First-principles data

Calculations on BiF3 in #194 with r2SCAN yield a magnetic moment of 0.00 μB per formula unit.
With BEEF-vdW, we obtain for Co2IrZn in #123 (remark: another spin order may be lower) a total magnetic moment of 4.08 μB per formula unit.
Calculations on TiNb2Co in Imm2 with PBEsol yield a magnetic moment per formula unit of 0.46 μB.
Calculations on Ti5NbSn2 in P-4m2 with r2SCAN yield a total magnetic moment of 4.55 μB/formula unit.
With WC, we obtain for Al2CoCu in P4/mmm a total magnetic moment of 0.24 μB per formula unit.
With r2SCAN, we obtain for TaGaSb in #129 a magnetic moment of 0.00 μB per formula unit.
Calculations on K3AuSn4 in #59 with r2SCAN+rVV10 yield a net moment per formula unit of 0.00 μB.
With r2SCAN+rVV10, we obtain for KBF2(OH)2 in P212121 a magnetic moment of 0.00 μB/formula unit.